{"compound": "NaLiCu2I4", "space_group": "I-42m", "method": "r2SCAN+rVV10", "calculated bandgap [eV]": 2.33}
{"compound": "PdCu₆Au₆Zn₃", "space_group": "P4/mmm", "method": "r²SCAN", "V/N [Å^3/atom]": 14.3}
{"compound": "Li4Al3Ge3O12Br", "space_group": "P-43n", "method": "r²SCAN", "remark": "without LO-TO splitting", "highest Γ-point phonon frequency [cm-1]": 913}
{"compound": "RbBi3O4I2", "space_group": "Amm2", "method": "r²SCAN", "CBM effective mass [m_0]": 0.52}
{"compound": "Ag₃WCl₈", "space_group": "C222", "method": "r2SCAN+U+rVV10", "4d orbital population per Ag atom (occupied states)": 9.9, "centre of gravity of the occupied Ag 4d states with respect to the top of the valence band [eV]": -2.46, "5d orbital population per W atom (occupied states)": 4.1, "3p orbital population per Cl atom (occupied states)": 5.4, "centre of gravity of the occupied Cl 3p states with respect to the top of the valence band [eV]": -3.32}
{"compound": "C₁₅H₁₃NiS₄", "space_group": "P1̄", "method": "r2SCAN+rVV10", "electron effective mass along the b axis [m_0]": 23}
{"compound": "Ba₂RhPdZn₆", "space_group": "Fm3̄m", "method": "r²SCAN", "unscreened Drude plasma energy [eV]": 3.54, "energy of the lowest plasmon mode [eV]": 1.20, "width of the transparency window above the plasmon [eV]": 0.00, "solar absorptance of an opaque sample [%]": 56, "visible light transmittance of a 10 nm film [%]": 35, "interband ε2 averaged over 800–2500 nm": 12}
{"compound": "chalcopyrite MgSiP2", "space_group": "I-42d", "system": "Pd substituting for Si, 1 in 16", "method": "PBEsol+DMFT", "long-time d-shell moment in the paramagnet (maximum over sites) [Bohr magnetons]": 0.124, "max. d-shell μ_inst [Bohr magnetons]": 0.778}
{"compound": "Fe₂Pt", "space_group": "Cmmm", "method": "vdW-DF2", "calculated bandgap [eV]": 0.00}
{"compound": "NaFeCmWO6", "space_group": "P21", "method": "r2SCAN+U", "shortest W–O distance [Å]": 1.81, "shortest Fe–O distance [Å]": 2.05, "shortest Na–O distance [Å]": 2.32, "Cm–O nearest-neighbor distance [Å]": 2.33}
{"compound": "Cs₂KTl₃Cl₆", "space_group": "C2/m", "method": "r2SCAN+rVV10", "enthalpy of formation [eV per atom]": -1.73}
{"compound": "monoclinic hafnium dioxide", "system": "Hf-site In", "method": "PBE0", "remark": "the host may rearrange around In_Hf(+1)", "transition level ε(1+/0) measured from the VBM [eV]": 0.73}
{"compound": "Y₂Fe₂Al", "space_group": "P4/mbm", "method": "r²SCAN", "magnetization [T]": 0.45, "spin polarization at EF [%]": -15}
{"compound": "SrTe₃S₆", "space_group": "Cmc2₁", "method": "r2SCAN+rVV10", "V/N [Å^3/atom]": 26.1}
{"compound": "K₃AuO₂", "space_group": "Ibam", "system": "at the lattice parameters of K₃AgO₂", "method": "r²SCAN", "lowest zone-centre optic mode frequency (negative when imaginary) [cm-1]": 56.14}
{"compound": "beta-sulfate of potash", "method": "optB88-vdW", "C33 [GPa]": 65.1, "C44 [GPa]": 14.3, "C66 [GPa]": 21.6}